Computed values

RbCo2PdBr8 (P-1) by r2SCAN+U+rVV10 -> electron effective mass at 6° from the a axis 3.3 m₀, conduction-band effective mass 14° off the ac-plane normal 18 m₀, conduction-band effective mass at 14° from [1−1−1] 24 m₀
CuMg₄La (#51) by r2SCAN -> electronic DOS at the Fermi energy 0.56 per eV per atom
PbSe₃ (#11), conduction electrons by HSE06 + SOC -> Seebeck coefficient α for a doping density of 1e+18/cm³ at 600 K -57 uV/K, Seebeck coefficient α for a doping density of 1e+19/cm³ at 600 K -299 uV/K, Seebeck coefficient α for a doping density of 1e+20/cm³ at 600 K -156 uV/K, Seebeck coefficient α for a doping density of 1e+21/cm³ at 600 K -76 uV/K
Al₄CN₂O (#121) by PBEsol -> atomic volume 10.9 A^3/atom
Ru₆WNbSi₄ (#139), under an applied pressure of 6 GPa by HSE06 -> calculated energy band gap 0.00 eV
film of AlGaN₂(100) [wurtzite (11-20)] on HfSe₃(001) by r2SCAN+rVV10 with HSE06 band edges -> valence-band offset (film minus the substrate) -0.56 eV, conduction-band offset (film minus the substrate) 3.00 eV
Ni₈GeSi₇ (#2) by r2SCAN -> Ni 3d PDOS at EF (states/eV/Ni atom) 0.27, Ge 4s PDOS at EF (states/eV/Ge atom) 0.057, Ge 4p PDOS at EF (states/eV/Ge atom) 0.19, Si 3p PDOS at EF (states/eV/Si atom) 0.18
GdSmLi₂F₈ (#82) by r2SCAN -> absolute energy difference between the majority- and minority-spin VBMs 0.35 eV
GaTe (#160) by r2SCAN and r2SCAN+rVV10 (remark: signs depend on the cell's orientation) -> purely electronic Pockels coefficient r22 -2.52 pm/V, purely electronic Pockels coefficient r33 1.09 pm/V, purely electronic Pockels coefficient r51 0.32 pm/V, purely electronic Pockels coefficient r13 0.24 pm/V
NiMgGeO₄ (#74) by r2SCAN+U -> electron effective mass along the a axis 0.36 m₀, electron effective mass along [010] 0.36 m₀, electron effective mass along c 0.37 m₀
InBi (P4/nmm) by r2SCAN+rVV10 -> energy cost of exfoliation per unit area (ΔE_exf) 33.3 meV/Å², E_exf (no vdW term) 16.76 meV/Å²
MoCu3Ga3 (R-3m) by r2SCAN -> net spin moment 0.00 Bohr magnetons per atom
In₂Se₃ (#9), zinc at the indium position (ZnIn), Wyckoff position 4a (0.03, 0.26, 0.5) by r2SCAN+rVV10 with HSE06 band edges (remark: further charges may be stable) -> acceptor level (0/1-) above Ev 0.23 eV, acceptor level (0/1-) below Ec 1.26 eV
HfPd7As2 (I4/mmm) by r2SCAN -> imaginary part of the interband dielectric function at 0.5 eV 31, imaginary part of the interband dielectric function at 0.75 eV 21, imaginary part of the interband dielectric function at 1 eV 20, imaginary part of the interband dielectric function at 1.25 eV 15, imaginary part of the interband dielectric function at 1.5 eV 22, imaginary part of the interband dielectric function at 2 eV 27
Cu₃MgSr₃ (#63) by r2SCAN -> imaginary part of the interband dielectric function at 3 eV 4.2, imaginary part of the interband dielectric function at 5 eV 2.0
BiGe₂Te₄ (#63) by r2SCAN+rVV10 -> Fermi-level DOS including spin-orbit effects 0.61 per eV per atom
PdSrP (#194) by r2SCAN -> hyperbolic spectral bandwidth Δ(ħω) 0.48 eV, average interband contribution to Im(ε) in the 800–2500 nm range 8.1
Nd₃Te₄ (#220) by revPBE+D3 (remark: 4f moments left out) -> net spin moment 0.00 Bohr magnetons per atom
Ga₂AgCu (#160) by r2SCAN -> minimum Cu–Ga interatomic distance 2.56 Å, minimum Ag–Ga interatomic distance 2.81 Å
CaZn10In (Pmmm) by r2SCAN (remark: metallic, and in good metals electrons carry most of the heat) -> ratio of bulk modulus to shear modulus 2.66, vl 3.97 km s⁻¹, vt 1.99 km s⁻¹, Debye sound velocity vD 2.23 km s⁻¹, ΘD 258 K, glass limit of κ_lat 0.67 W m⁻¹ K⁻¹
Sr₂TeBr₂ (#166), free-standing 2D crystal, 2 layers thick by HSE06+D3 (remark: doubtful: the cell may not be fully relaxed) -> calculated energy band gap 3.73 eV
RhCoMnHf (#216) by r2SCAN -> density of states within about 0.2 eV of the Fermi energy 0.316 states/eV per atom, Fermi-surface average of vF 4.746 10⁵ m/s, spin polarization P close to the Fermi level 67.49 %, maximum spin magnetic moment on a single atom 3.848 μB
Sn₇Ga₄Ba₃ (#12) by r2SCAN -> Fermi-level DOS including spin-orbit effects 0.34 per eV per atom
GeV4Te4S4 (F-43m) by r2SCAN -> D_calc 4.86 g cm⁻³, energy above the convex hull of competing phases 68 meV atom⁻¹, atomization energy per atom 4.11 eV/atom
La4PdGe (Pmmn) by r2SCAN -> unscreened Drude plasma frequency ħω_p 2.71 eV, minimum unscreened ħω_p over polarizations 2.31 eV, energy of the lowest plasmon mode 11.05 eV, −ε1/ε2 at 633 nm 0.09, solar absorptance αs (opaque) 39 %, fraction of daylight transmitted by a 10-nm-thick film 23 %
Sc₂La₂Si₂C (#139) by r2SCAN -> lanthanum electric field gradient (Vzz) -8.20 ×10²¹ V/m², EFG asymmetry parameter η at the La site 0.00, La quadrupolar coupling constant CQ (absolute value) 40.9 MHz, highest ν_NQR(La) 8.76 MHz, scandium electric field gradient (Vzz) -10.3 ×10²¹ V/m², EFG asymmetry parameter η at the Sc site 0.00
Sn₄Al₂La₃ (#12) by r2SCAN (remark: metallic, and in good metals electrons carry most of the heat) -> ratio of bulk modulus to shear modulus 2.87, vl 3.67 km s⁻¹, vt 1.79 km s⁻¹, Debye sound velocity vD 2.01 km s⁻¹, ΘD 198 K, glass limit of κ_lat 0.44 W m⁻¹ K⁻¹
CuKCl₂ (#122), ε_biax = +0.75% in the (001) plane by PBEsol -> εs 9.4
HgMgS₂ (#33) by r2SCAN -> εs 11.2
AlGa₅N₆ (#65) by r2SCAN -> atomic volume 9.2 A^3/atom
ZnAuRhTi (#99) by r2SCAN -> C11 220 GPa, C12 112 GPa, C13 145 GPa, C33 194 GPa, C44 71.1 GPa, C66 60.5 GPa
Bi₂Sn₆Ru (#189) by r2SCAN+rVV10 (remark: metallic, and in good metals electrons carry most of the heat) -> ratio of bulk modulus to shear modulus 4.46, vl 3.02 km s⁻¹, vt 1.25 km s⁻¹, Debye sound velocity vD 1.42 km s⁻¹, ΘD 142 K, glass limit of κ_lat 0.35 W m⁻¹ K⁻¹